First-principles data

Formula	Space group	Theory	Unit cell volume (Z = 2) [Å³]	Volume per atom [Å³]
Ta8Mo	I4/mmm	GAM	324.0	18.00